Calculated properties

At the r²SCAN+rVV10 level, cubic Ca2N [Fd-3m] shows a magnetic moment of 0.00 μB/formula unit.
At the HSE level, monoclinic AgPtPS2 [P2_1/c] shows a magnetic moment of 0.00 μB/formula unit.
At the r²SCAN+rVV10 level, monoclinic Bi2IrO7 [P2_1/c] shows a magnetic moment of 0.15 μB/formula unit.
At the HSE level, rutile SnO2 [P42/mnm] shows a magnetic moment of 0.00 μB/formula unit.
At the r²SCAN+rVV10 level, monoclinic NbTeF2 [C2/m] shows a magnetic moment of 0.00 μB/formula unit.
According to r²SCAN, orthorhombic Mn5Fe5Si6 [Amm2] has a magnetic moment of 24.39 μB/formula unit.
According to r²SCAN, Mg4Cd2In2Te [I4/mmm] has a magnetic moment of 0.00 μB/formula unit.
According to r²SCAN+rVV10, orthorhombic GdSeBr [Pmmn] has a magnetic moment of 0.00 μB/formula unit.
According to rVV10, MnNiPdS6 [P312] (remark: not the ground state; doubtful: it relaxed to a cell whose proportions differ from the given one's by over 8%) has a magnetic moment of 2.76 μB/formula unit.
At the r²SCAN level, rhombohedral Be6BCl3F12 [R3m] shows a magnetic moment of 0.00 μB/formula unit.
According to r²SCAN, tetragonal Cs2MgPb [P4/nmm] has a magnetic moment of 0.00 μB/formula unit.
At the rMS-RPBEl level, cubic Co3NiMn4 [Im-3m] shows a magnetic moment of 17.22 μB/formula unit.
According to vdW-DF2, rhombohedral CoCu6 [R-3m] (remark: another spin order may be lower) has a magnetic moment of 1.34 μB/formula unit.
At the r²SCAN+rVV10 level, monoclinic InAl4As5 [C2] shows a magnetic moment of 0.00 μB/formula unit.
According to r²SCAN, orthorhombic NbRhP [Pnma] has a magnetic moment of 0.00 μB/formula unit.
At the r²SCAN level, Rb3Na2HgF9 [P-3m1] shows a magnetic moment of 2.00 μB/formula unit.
According to r²SCAN+rVV10, tetragonal NH4In4IBr4 [P-4] has a magnetic moment of 0.00 μB/formula unit.
According to vdW-DF-cx, rhombohedral Pb2SnBr6 [R-3m] has a magnetic moment of 0.00 μB/formula unit.
According to r²SCAN+rVV10, monoclinic NaCaIBr2 [C2/m] has a magnetic moment of 0.00 μB/formula unit.
At the r²SCAN level, tetragonal Cu2In9N8 [I-4m2] shows a magnetic moment of 0.00 μB/formula unit.
At the r²SCAN+SOC level, tetragonal MnRu5Si4 [P4/mmm] (remark: not the ground state) shows a magnetic moment of 3.81 μB/formula unit.
At the r²SCAN level, orthorhombic FeNiGe [Cmcm] shows a magnetic moment of 0.00 μB/formula unit.
At the r²SCAN level, Zr6NbN8 [Cmmm] shows a magnetic moment of 0.00 μB/formula unit.
According to r²SCAN+rVV10, trigonal Th2P2Te [P-3m1] has a magnetic moment of 0.00 μB/formula unit.
At the r²SCAN level, trigonal Zr3CN2 [P-3m1] shows a magnetic moment of 0.00 μB/formula unit.
At the r²SCAN level, trigonal KMnOsO6 [P312] shows a magnetic moment of 0.00 μB/formula unit.
At the r²SCAN+U level, monoclinic CaCr(PO4)2 [C2/m] (remark: the magnetic order is undecided) shows a magnetic moment of 2.00 μB/formula unit.
According to GGA-PBE, trigonal CoGe [P-3m1] (remark: another spin order may be lower) has a magnetic moment of 1.42 μB/formula unit.
At the r²SCAN level, RbCdInF6 [Ima2] shows a magnetic moment of 0.00 μB/formula unit.
According to GGA-PBEsol, tetragonal CrSe [P4/nmm] (remark: the magnetic order is undecided) has a magnetic moment of 0.4 μB/formula unit.
According to r²SCAN+U, cubic Fe2Sc3B3O12 [Ia-3d] has a magnetic moment of 0.00 μB/formula unit.
At the LDA (VWN) level, trigonal Ru3Cu2 [P-3m1] shows a magnetic moment of 0.00 μB/formula unit.